Simulation summary

crystal; space group; theory; reflectance at a wavelength of 450 nm [%]; reflectance at a wavelength of 550 nm [%]; reflectance at a wavelength of 633 nm [%]; reflectance at a wavelength of 650 nm [%]
MnPdAuIn; F-43m, No. 216; r2SCAN; 33; 42; 78; 80